Within DFT-PBEsol, MnFeCo4Pd2Ni8 (Fmmm) is found to have a unit cell volume of 711.4 Å³ and a number of atoms in the cell of 64. KAgO2 (C2/m) was studied in SevenNet-l3i5 (machine-learned potential), where its unit cell volume equals 139.7 Å³ and its number of formula units Z equals 2. Within DFT-PBEsol, Pd2BiSb (P-6m2) is found to have a unit cell volume of 84.60 Å³, a number of atoms in the cell of 4 and a volume per atom of 21.15 Å³. Within DFT-PBE, CoNiSi4 (C2/m) is found to have a unit cell volume of 311.6 Å³ and a number of atoms in the cell of 24. Within r2SCAN+U, Ra2TiReO6 (P-3m1) is found to have a unit cell volume of 288.4 Å³, a number of formula units Z of 2 and a volume per atom of 14.42 Å³. Within DFT (LDA), YPd2P2 (P4/mmm) is found to have a unit cell volume (5 atoms) of 79.14 Å³. La2Hf2O5Te2 (I4/mmm) was studied in r2SCAN+rVV10, where its unit cell volume equals 447.7 Å³ and its number of atoms in the cell equals 22. Within r2SCAN+rVV10, pyrochlore In2Ru2O7 is found to have a unit cell volume (88 atoms) of 989.1 Å³. Within rev-vdW-DF2, SiSSe (C2/m) is found to have a unit cell volume (Z = 4) of 312.6 Å³. TaRh2Ga (I4/mmm) was studied in DFT-PBEsol, where its unit cell volume equals 115.8 Å³, its number of formula units Z equals 2 and its volume per atom equals 14.47 Å³. lithium niobate (LiNbO3) (P4mm) was studied in DFT (LDA), where its unit cell volume (Z = 1) equals 60.50 Å³ and its volume per atom equals 12.10 Å³. MgB2N2 (R-3m) was studied in DFT-r2SCAN, where its unit cell volume (hexagonal axes, Z = 3) equals 108.3 Å³.